First-principles data

According to PBEsol, CoNiAl₂ [P4/mmm, no. 123] has a conventional cell volume of 46.09 Å³ and a number of atoms in the cell of 4. According to r2SCAN, BaCdGe [P-6m2, no. 187] has a conventional cell volume of 92.46 Å³ and a number of atoms in the cell of 3. At the PBEsol level, Mg₂CdZn₃O₆ [P31m, no. 157] shows a conventional cell volume of 149.1 Å³ and a number of formula units Z of 1. At the r2SCAN level, K₂Cu₂NpS₄ [C2/m, no. 12] shows a conventional cell volume of 400.7 Å³ and a number of formula units Z of 2.